First-principles data

When Li₃Sc₄Pt₄Si₄ (P4̄3m, #215) is calculated with r2SCAN, the volume of the conventional unit cell is 233.7 Å³, the number of atoms in the cell is 15 and the volume per atom is 15.58 Å³.